Calculated properties

Formula, Space group, System, Functional, Result
FeRh4ZnGa2, P4/mmm, -, r2SCAN, ε_2 at 3 eV excluding the intraband (Drude) term 17; ε_2 at 5 eV excluding the intraband (Drude) term 5.5
SrCaS2O8, R-3, "+1.6% uniaxial strain along [0001], other dimensions held", HSE06+BSE, binding energy E_bind of the lowest momentum-direct exciton 1.147 eV; BSE refractive index at 589 nm 1.704
NaAlSi6OC4N14, P2_1, -, PBE0, theoretical smallest direct gap 6.55 eV; crystal density 2.20 g/cm3; signed distance to the hull of all other phases (positive above) 67 meV atom⁻¹
In5CoY, P4/mmm, "(112) slab, 2 In termination above YCoIn", r2SCAN, surface formation energy 0.88 J/m^2
CaRbSb, P4/nmm, -, r2SCAN+rVV10 and r2SCAN, band center of the strongest IR absorption 171 cm⁻¹; infrared intensity I_IR of the strongest IR-active phonon 270 km/mol; total intensity of the IR-active modes 386 km/mol; highest infrared-active longitudinal optical mode frequency 199 cm⁻¹
PdCuO2, Pmna, -, r2SCAN, incompressibility 174 GPa
huntite-type SmFe3B4O12, -, -, r2SCAN+U, elastic stiffness constant C11 333 GPa; elastic stiffness constant C12 191 GPa; elastic stiffness constant C13 111 GPa; elastic stiffness constant C33 212 GPa; elastic stiffness constant C44 50.3 GPa; elastic stiffness constant C14 28.9 GPa
HgMg4S5, R3m, "neutral vacancy on the Mg sublattice (V(Mg)), Wyckoff 3a, (x, y, z) = (0, 0, 0.2), Mg-rich chemical potentials", r2SCAN, unrelaxed defect formation energy 5.67 eV